DFT results

Within PBEsol, hafnium niobium tantalum germanide (HfNbTa2Ge2) (#63) is found to have a unit cell volume (24 atoms) of 417.9 Å³.
Gd3YAu4 (Pmm2) was studied in r2SCAN, where its unit cell volume (Z = 1) equals 194.6 Å³.
NbSiC2 (R3m) was studied in PBEsol, where its unit cell volume (hexagonal axes) equals 145.7 Å³ and its number of atoms in the cell equals 12.
TlZnAsS3 (#64) was studied in r²SCAN+rVV10, where its unit cell volume equals 1124 Å³ and its number of atoms in the cell equals 48.